{"compound": "rhombohedral InBiSe2", "space_group": "R-3m", "method": "r²SCAN+D3(BJ)", "volume of the conventional unit cell (hexagonal axes) [Å³]": 334.7, "number of atoms in the cell": 12}
{"compound": "HgIn4Sb4Se", "space_group": "R3m", "method": "SOGGA", "conventional cell volume (hexagonal axes) [Å³]": 996.6, "number of atoms in the cell": 30}
{"compound": "Ga3AlP4", "space_group": "Pmm2", "method": "PET-OMat-S (machine-learned potential)", "unit cell volume (8 atoms) [Å³]": 167.0, "volume per atom [Å³]": 20.87}
{"compound": "beta-NaFeO2", "method": "BLYP", "volume of the conventional unit cell (Z = 4) [Å³]": 226.4, "volume per atom [Å³]": 14.15}
{"compound": "tetragonal ZrNb3C4", "space_group": "I4/mmm", "method": "r²SCAN+D3(BJ)-ATM", "unit cell volume (16 atoms) [Å³]": 185.3, "volume per atom [Å³]": 11.58}
{"compound": "cubic ScNi2Cd", "space_group": "Fm-3m", "method": "SevenNet-l3i5 (machine-learned potential)", "unit cell volume (Z = 4) [Å³]": 246.5, "volume per atom [Å³]": 15.40}
{"compound": "monoclinic Hf3Zr2Co2", "space_group": "C2/m", "method": "DFT-r2SCAN", "unit cell volume [Å³]": 267.0, "number of formula units Z": 2}
{"compound": "monoclinic In5AlSb4As2", "space_group": "Cm", "method": "DFT-PBEsol", "unit cell volume (24 atoms) [Å³]": 752.9}
{"compound": "rhombohedral YInTe2", "space_group": "R-3m", "method": "DFT-r2SCAN", "cell volume V (hexagonal axes) [Å³]": 409.1, "number of formula units Z": 3, "volume per atom [Å³]": 34.09}
{"compound": "tetragonal GeAs", "method": "r²SCAN+rVV10", "unit-cell volume (Z = 2) [Å³]": 80.44}
{"compound": "trigonal ZrNiZnAl", "space_group": "P-3m1", "method": "BEEF-vdW", "conventional cell volume [Å³]": 128.3, "number of atoms in the cell": 8}
{"compound": "Bi3GaSe6", "space_group": "P21/m", "method": "r²SCAN+rVV10", "unit cell volume [Å³]": 579.6, "number of formula units Z": 2}
{"compound": "CdHgTe2", "space_group": "P-4m2", "method": "r²SCAN+D3(BJ)", "cell volume [Å³]": 138.4, "number of formula units Z": 1}
{"compound": "monoclinic TiNb4", "space_group": "C2/m", "method": "DFT-r2SCAN", "volume of the unit cell [Å³]": 178.1, "number of formula units Z": 2, "volume per atom [Å³]": 17.81}
{"compound": "trigonal SrCa2Bi2", "space_group": "P-3m1", "method": "r²SCANh", "conventional cell volume [Å³]": 190.8, "number of formula units Z": 1}
{"compound": "tetragonal CdHgSe2", "space_group": "P-4m2", "method": "Stillinger-Weber (force field)", "unit cell volume [Å³]": 111.7, "number of atoms in the cell": 4}
{"compound": "tetragonal W2Mn", "space_group": "P4/nmm", "method": "DFT-r2SCAN", "unit cell volume [Å³]": 90.18, "number of atoms in the cell": 6, "volume per atom [Å³]": 15.03}
{"compound": "tetragonal YCr4C4", "space_group": "P4_2/nmc", "method": "DFT-r2SCAN", "conventional cell volume [Å³]": 186.8, "number of formula units Z": 2}
{"compound": "monoclinic Ga5AlP6", "space_group": "Pm", "method": "DFT (LDA)", "unit cell volume (Z = 1) [Å³]": 237.2}
{"compound": "orthorhombic Zn4Se2TeS", "space_group": "Pmm2", "method": "DFT-r2SCAN", "conventional cell volume [Å³]": 185.8, "number of atoms in the cell": 8}
{"compound": "orthorhombic Ca4Zn4SiGe3", "space_group": "Imm2", "method": "DFT-r2SCAN", "unit-cell volume [Å³]": 515.3, "number of formula units Z": 2, "volume per atom [Å³]": 21.47}
{"compound": "orthorhombic Ga2AlP3", "space_group": "Imm2", "method": "DFT-PBE", "conventional cell volume (Z = 2) [Å³]": 250.6, "volume per atom [Å³]": 20.88}
{"compound": "tetragonal Sr2ZrSnO6", "space_group": "P4mm", "method": "DFT-PBE", "volume of the unit cell (Z = 1) [Å³]": 142.0}
{"compound": "monoclinic Fe2Ni5Ir2", "space_group": "C2/m", "method": "DFT-r2SCAN", "cell volume (18 atoms) [Å³]": 214.2}